At the r2SCAN+D3(BJ)-ATM level, the (010) surface of Mg2CdO3 (Cc) (5.0 Å film) shows a surface energy of 1.41 J m-2. At the r²SCAN level, AgCrS2Se2Sn (Imm2, no. 44) shows an avg. Bader vol. (Ag) of 22.8 Å³, an avg. Bader vol. (Cr) of 10.5 Å³, an avg. Bader vol. (Sn) of 16.2 Å³, an avg. Bader vol. (Se) of 27.7 Å³ and an avg. Bader vol. (S) of 25.4 Å³. At the r2SCAN+rVV10 level, NaCl(100) on top of TlI(111) shows an interface separation energy of 0.208 J m-2, a closest atomic contact across the interface of 3.30 Å and an interface dipole (ID) of -0.0974 eV. According to r2SCAN+rVV10 with HSE06 band edges, the Vac_Na defect in antifluorite Na2Se (remark: further charges may be stable) has an emission bandwidth at room temperature for electron capture by a center of charge 0 of 0.41 eV. At the r2SCAN+rVV10 level, Pt(001) on MgTiO3(0001) (ilmenite structure) shows an equilibrium interfacial distance d0 of 2.13 Å. According to r2SCAN+rVV10 shifted to the HSE06 gap, BaHgS2 (Pmc21, no. 26) has a calculated absorption onset relative to the band gap of 0.08 eV, a photon energy at which the direct absorption coefficient reaches 10 μm⁻¹ of 2.88 eV, an α_direct at λ = 589 nm of 2.5 per μm and a η_max of an ideal 0.5 μm thick solar cell (direct transitions only) of 20.5 %. At the HSE06 level, CuFe3Mn2O24P6 (P1, no. 1) shows a calculated minimum direct energy gap of 1.55 eV. At the r2SCAN with HSE06 band edges level, V on Sc's site in ScTaO4 (Pnc2) (in the growth that favours it most) (remark: further charges may be stable) shows a formation energy (EF = Eg/2) of -0.04 eV. According to r2SCAN with HSE06 band edges, the Mg_Al defect in cubic AlN (F-43m, no. 216) (remark: further charges may be stable) has an emission bandwidth at room temperature for electron capture by a center of charge 0 of 0.56 eV. According to BLYP, Cu3Ir4Ge2 (P-3m1) has a mean atomic volume of 14.5 Å³ per atom. At the r²SCAN level, melilite-type Ge2OS6Sr2Zn (300 K) shows a median MFP of heat-carrying phonons of 46 nm, a median speed of heat-carrying phonons of 2.4 km/s and a τ_median of heat-conducting phonons of 16 ps. At the HSE06 level, a GaSe8Ti2V2(001) slab (Imm2, no. 44) (2 Se termination above 2 Se and 2 V, from the bulk band edges) shows a surface electron affinity (EA) of 5.25 eV. At the r²SCAN level, MnFe6Si (Cmmm) shows a total magnetic moment per atom of 1.24 Bohr magnetons per atom. At the r²SCAN level, Sc2MoRh9 (P4/mmm) shows a shortest Mo–Rh distance of 2.67 Å, a dNN(Rh–Rh) of 2.67 Å and a shortest Sc–Rh distance of 2.73 Å. According to r2SCAN with HSE06 band edges, the As_Hf defect in o-HfO2 (Pca21, no. 29) has an emission bandwidth at room temperature for electron capture by a center of charge +1 of 0.90 eV. According to rev-vdW-DF2, GaGe3Na (Pnma, no. 62) has a mean atomic volume of 21.7 Å³ per atom.